r2SCAN run on ScTiCuZn [No. 216] finished: Re εr at 633 nm wavelength = -3.7, imaginary dielectric function ε2(633 nm) = 9.1
r2SCAN run on Y3IrAu2Zn3 [P-62m] finished: Re εr at 633 nm wavelength = -6.6, imaginary dielectric function ε2(633 nm) = 14
r2SCAN run on LaScRh [P4/nmm] finished: Re εr at 633 nm wavelength = 5.0, imaginary dielectric function ε2(633 nm) = 15
r2SCAN run on SrRh2GaSi [No. 129] finished: Re εr at 633 nm wavelength = -6.1, imaginary dielectric function ε2(633 nm) = 14
r2SCAN+rVV10 run on La2IrTe [No. 160] finished: Re εr at 633 nm wavelength = 12, imaginary dielectric function ε2(633 nm) = 11
r2SCAN run on Sc2Rh5Si [No. 55] finished: Re εr at 633 nm wavelength = 9.7, imaginary dielectric function ε2(633 nm) = 22
r2SCAN+rVV10 run on Y4SbAsSe2 [No. 10] finished: Re εr at 633 nm wavelength = 4.6, imaginary dielectric function ε2(633 nm) = 3.4
r2SCAN run on Ag3Au12Zn [No. 123] finished: Re εr at 633 nm wavelength = -14, imaginary dielectric function ε2(633 nm) = 2.9
r2SCAN run on PdAu6Al2 [No. 12] finished: Re εr at 633 nm wavelength = -12, imaginary dielectric function ε2(633 nm) = 12
r2SCAN run on Sr2Ir2In [No. 15] finished: Re εr at 633 nm wavelength = 5.6, imaginary dielectric function ε2(633 nm) = 17
r2SCAN run on Ba2AuSi2 [C2/m] finished: Re εr at 633 nm wavelength = 4.5, imaginary dielectric function ε2(633 nm) = 13
r2SCAN run on Zr3Ni6Ga2 [No. 229] finished: Re εr at 633 nm wavelength = -10, imaginary dielectric function ε2(633 nm) = 31
r2SCAN run on Sr2Pt4BiSb3 [No. 115] finished: Re εr at 633 nm wavelength = -3.8, imaginary dielectric function ε2(633 nm) = 14
r2SCAN run on CaCo2Ga9 [No. 191] finished: Re εr at 633 nm wavelength = 4.5, imaginary dielectric function ε2(633 nm) = 37
r2SCAN run on PrRu4As12 [Im-3] finished: Re εr at 633 nm wavelength = 20, imaginary dielectric function ε2(633 nm) = 16
r2SCAN run on Zr2CoGa3 [No. 194] finished: Re εr at 633 nm wavelength = 7.0, imaginary dielectric function ε2(633 nm) = 19